First-principles data

## rhombohedral YSc<sub>2</sub>MgIn<sub>4</sub> in No. 166
r2SCAN meta-GGA results
DOS(E<sub>F</sub>): 0.56 per eV per atom

## Mg6Rh2Ag in P-3m1
r2SCAN meta-GGA results
DOS(E<sub>F</sub>): 0.48 per eV per atom

## tetragonal Y<sub>2</sub>FeAu in No. 123
r2SCAN meta-GGA results
DOS(E<sub>F</sub>): 0.80 per eV per atom

## NdNi4B in P6/mmm, No. 191
r2SCAN meta-GGA results
DOS(E<sub>F</sub>): 0.37 per eV per atom